Calculated properties

* Mg3SeS2 (Cc): AMSET without the carriers' screening of phonons (r2SCAN's bands fitted to HSE06's, with spin-orbit coupling) μp at 600 K from AMSET 1 cm²/Vs, AMSET-calculated p-type power factor maximized over carrier concentration at 600 K 3.5 μW/(cm K²), Seebeck coefficient calculated with AMSET at 600 K and a hole concentration of 10¹⁹ cm⁻³ 532 μV/K, peak p-type ZT at 600 K with an assumed lattice thermal conductivity 0.19, AMSET-calculated p-type mobility at 600 K along the axis with the second-highest mobility 1 cm²/Vs, intrinsic hole–polar-phonon scattering rate at 600 K 410.5 per ps